First-principles data

crystal, space group, theory, remark, B/G ratio, speed of longitudinal sound waves [km s⁻¹], shear sound velocity [km s⁻¹], Debye sound velocity v_D [km s⁻¹], θ_D [K], amorphous limit of the lattice thermal conductivity [W/m-K]
Ca₉Al₄, I4/m, r²SCAN, "metallic, and in good metals electrons carry most of the heat", 2.05, 5.01, 2.73, 3.04, 287, 0.58
Fe3Rh, P4/mmm, r²SCAN, "metallic, and in good metals electrons carry most of the heat", 2.17, 6.03, 3.22, 3.60, 460, 1.3
MgCuSi₂As₄, I-4, r²SCAN, "metallic, and in good metals electrons carry most of the heat", 3.23, 4.90, 2.30, 2.58, 275, 0.67
Pt₈Si₂B, C2/m, r²SCAN, "metallic, and in good metals electrons carry most of the heat", 4.57, 4.25, 1.75, 1.98, 238, 0.70